Calculated properties

Pd on CdS(0001) by DFT (r2SCAN) => interface energy E$_{int}$ 0.61 J/m^2
monoclinic Al$_4$SiO$_8$ [C2/m, #12] by hybrid DFT (HSE06) => E$_f$ -3.0 eV per atom